Bi5Cu4Y2 (I4/mmm, tetragonal) by HSE06 -> unit cell volume 514.8 Å³, number of formula units Z 2
Fe9ScY2 (R-3m, rhombohedral) by r2SCAN -> unit cell volume (hexagonal axes, Z = 3) 551.3 Å³